Calculated properties

tetragonal Heusler FeRh2Sn was studied in r²SCAN, where its cell volume equals 119.5 Å³ and its number of atoms in the cell equals 8.
trigonal Sn4SiSe10 [No. 164] was studied in optB88-vdW, where its cell volume equals 395.5 Å³, its number of atoms in the cell equals 15 and its volume per atom equals 26.37 Å³.
monoclinic Ca4YScSe6 [No. 12] was studied in HSE06, where its cell volume equals 584.4 Å³ and its number of atoms in the cell equals 24.
Within r²SCAN, trigonal Na3CuF4 [No. 164] is found to have a cell volume of 105.0 Å³ and a number of formula units Z of 1.
orthorhombic InAlBAs3 [No. 31] was studied in r²SCAN, where its cell volume (Z = 2) equals 253.2 Å³.
tetragonal CdSnSTe [No. 119] was studied in AM05, where its cell volume equals 409.5 Å³ and its number of atoms in the cell equals 16.
Within r²SCAN, Rb2Gd4Ag4S9 [C2/m] is found to have a cell volume (38 atoms) of 926.4 Å³.
monoclinic Pb2CdO2Cl2 [No. 12] was studied in r²SCAN+rVV10, where its cell volume equals 299.3 Å³, its number of atoms in the cell equals 14 and its volume per atom equals 21.38 Å³.
Within PBEsol, rhombohedral Cu3Co3O8 [No. 166] is found to have a cell volume (hexagonal axes, Z = 3) of 400.5 Å³.
BaIn2Te4 [Cccm] was studied in r²SCAN, where its cell volume equals 1093 Å³, its number of formula units Z equals 4 and its volume per atom equals 39.04 Å³.
rhombohedral SiC [No. 166] was studied in PET-MAD-S 1.6 (machine-learned potential), where its cell volume (hexagonal axes, Z = 6) equals 129.6 Å³.
trigonal W(BO3)2 [No. 147] was studied in r²SCAN+rVV10, where its cell volume equals 99.54 Å³ and its number of formula units Z equals 1.
Within r²SCAN, tetragonal Zr2NiPdCu2In2 [No. 115] is found to have a cell volume (8 atoms) of 131.6 Å³.
Within PET-OMat-S (machine-learned potential), Cs2AgInCl6 double perovskite is found to have a cell volume (40 atoms) of 1212 Å³.
Within PET-OMat-S (machine-learned potential), Ag7Zn3 [C2/m] is found to have a cell volume (20 atoms) of 338.4 Å³.
Within r²SCAN, trigonal AgSbTeO6 [No. 149] is found to have a cell volume (Z = 1) of 124.0 Å³.
La2CuAgGe2 [P-6m2] was studied in MACE-MPA-0 (machine-learned potential), where its cell volume equals 141.6 Å³ and its number of atoms in the cell equals 6.
Si2GeC [P-4m2] was studied in GFN1-xTB (tight binding), where its cell volume equals 65.24 Å³ and its number of atoms in the cell equals 4.
Within PBEsol, rhombohedral CoNiGe4 [No. 166] is found to have a cell volume (hexagonal axes, Z = 3) of 266.1 Å³.
Within r²SCAN, orthorhombic MnFe2 [No. 63] is found to have a cell volume (12 atoms) of 153.7 Å³ and a volume per atom of 12.81 Å³.
monoclinic Rb2Cd5In3O10 [No. 6] was studied in r²SCAN, where its cell volume (20 atoms) equals 284.8 Å³.
rhombohedral InGaZnO4 [No. 160] was studied in PBEsol, where its cell volume (hexagonal axes, Z = 3) equals 244.5 Å³.
hexagonal Sc2CuSnN4 [No. 187] was studied in PET-OMAD-S (machine-learned potential), where its cell volume (8 atoms) equals 104.7 Å³.
rhombohedral NaInSe2 [No. 166] was studied in PBEsol, where its cell volume (hexagonal axes) equals 285.3 Å³ and its number of atoms in the cell equals 12.